DD-r2SCANH predicts that Si₃B₃P₃H₁₆ [I2₁2₁2₁] has an offset of the lowest direct gap above the band gap computed with DD-r²SCANH of 0.03 eV.
r2SCAN+rVV10 gives C₁₅H₁₄ClCuN₃O₆ [P-1] a minimum H–O interatomic distance of 0.99 Å, a minimum N–H interatomic distance of 1.04 Å, a minimum H–C interatomic distance of 1.08 Å, a minimum N–O interatomic distance of 1.24 Å, a minimum C–O interatomic distance of 1.26 Å and a minimum N–C interatomic distance of 1.29 Å.
r2SCAN+rVV10 gives C₅H₁₀N₇NaO₂ (010) [P-1] (H (out of CH) termination above CN, H, a half-occupied layer of N, C, CH, H, N, H, C, C (out of CH) and H) a surface formation energy of 0.29 J m⁻².
r2SCAN predicts that Sr₂Nb₂O₇ [C2/m] has a vibrational free energy at 50 K of 62 meV atom⁻¹, a vibrational free energy at 100 K of 59 meV atom⁻¹, a vibrational free energy at 200 K of 47 meV atom⁻¹, a vibrational free energy at 298 K of 27 meV atom⁻¹, a vibrational free energy at 600 K of -73 meV atom⁻¹ and a vibrational free energy at 1000 K of -260 meV atom⁻¹.